DFT results

Calculations on CdHg2O5Zn2 (space group R3m) with HSE06 yield a cell volume V (hexagonal axes) of 444.2 Å³ and a number of formula units Z of 3.

Calculations on C2NNbW2 (space group Amm2) with PET-OMAD-S (machine-learned potential) yield a cell volume V of 125.5 Å³ and a number of atoms in the cell of 12.

Calculations on GaIrSrTi (space group F-43m) with SevenNet-l3i5 (machine-learned potential) yield a cell volume V of 284.2 Å³ and a number of atoms in the cell of 16.

With PBEsol, we obtain for GaSeTeTl (space group P4/mbm) a cell volume V of 439.5 Å³ and a number of formula units Z of 4.

Calculations on Cu2NaO2 (space group Pnma) with r2SCAN+U yield a cell volume V (Z = 4) of 236.2 Å³.

With SevenNet-l3i5 (machine-learned potential), we obtain for ErSe2Tl (space group R-3m) a cell volume V (hexagonal axes) of 350.0 Å³ and a number of atoms in the cell of 12.

Calculations on CaCl4Na2 (space group C2/m) with r2SCAN yield a cell volume V (Z = 2) of 360.4 Å³ and a volume per atom of 25.74 Å³.

With BEEF-vdW, we obtain for Pt5Ga3 (space group Pbam) a cell volume V of 248.7 Å³ and a number of formula units Z of 2.